Computed values

| Crystal | Symmetry | Theory | Remark | Result |
|---|---|---|---|---|
| monoclinic MnCoB2 | No. 11 | r2SCAN meta-GGA | - | conventional cell volume 64.24 Å³; number of formula units Z 2 |
| NdNiGa | Pnma | DFT (PBE) | - | volume of the unit cell (12 atoms) 233.2 Å³; volume per atom 19.43 Å³ |
| monoclinic Cd2CoVO5 | No. 9 | r2SCAN meta-GGA | - | cell volume 431.6 Å³; number of formula units Z 4 |
| cubic ZrTiMoPd | No. 216 | DFT-LDA | - | unit cell volume (Z = 4) 256.0 Å³; volume per atom 16.00 Å³ |
| orthorhombic RaGeO3 | No. 19 | r2SCAN meta-GGA | - | unit-cell volume (Z = 4) 363.0 Å³; volume per atom 18.15 Å³ |
| rhombohedral Ga2PSb | No. 160 | MACE-MPA-0+D3(BJ) (machine-learned potential) | - | unit cell volume (hexagonal axes) 580.9 Å³; number of formula units Z 6; volume per atom 24.20 Å³ |
| LaBiO2Se | P21/m | r²SCAN+D4 | - | conventional cell volume 210.0 Å³; number of atoms in the cell 10 |
| Y5OSe4 | I4/m | r²SCAN+D3(BJ)-ATM | - | volume of the unit cell (Z = 2) 433.8 Å³ |
| cubic VWMnGe | No. 216 | DFT-LDA | not the ground state; doubtful | unit-cell volume (16 atoms) 207.1 Å³ |
| orthorhombic ordered In0.5Ga0.5As0.25Sb0.75 | No. 25 | DFT (PBE) | - | conventional cell volume 252.0 Å³; number of atoms in the cell 8 |
| cubic CaTh3P3 | No. 221 | r2SCAN meta-GGA | - | unit-cell volume 192.2 Å³; number of formula units Z 1 |
| monoclinic Ba3Sr2CaS6 | No. 12 | r²SCAN+rVV10 | - | conventional cell volume 697.7 Å³; number of atoms in the cell 24 |
| SrPd2GeAs | I4mm | r2SCAN meta-GGA | - | volume of the conventional unit cell 197.9 Å³; number of atoms in the cell 10 |
| Pd3TeSe | R3 | PET-OMat-S (machine-learned potential) | - | unit cell volume (hexagonal axes, 15 atoms) 308.6 Å³; volume per atom 20.57 Å³ |
| monoclinic CoCrI4 | No. 7 | r²SCAN+U+rVV10 | - | volume of the conventional unit cell (Z = 2) 386.2 Å³; volume per atom 32.18 Å³ |
| orthorhombic Mn6Al2GaSi3 | No. 71 | r2SCAN meta-GGA | - | unit-cell volume 297.6 Å³; number of atoms in the cell 24; volume per atom 12.40 Å³ |